Computed values

Formula & Symmetry & Functional & Remark & DFT-RPBE energy of side-by-side H$_{2}$ dissociation products [eV] \\
\hline
(001) orthorhombic Mn$_{2}$FeGe$_{3}$ surface & Cmmm & RPBE & on the Mn2FeGe side of (001), next to Fe and Mn & -1.52 \\